Calculated properties

Q: What does r²SCAN give for Ba3SrZr2Nb2O12 (R-3)?
A: The net magnetic moment is 0.00 μB/formula unit.

Task: estimate the HSEsol result for orthorhombic Fe2 Ir1 Ru1 Sn4 Sr2 (C222) (remark: another spin order may be lower).
Answer: net magnetic moment 6.50 μB/formula unit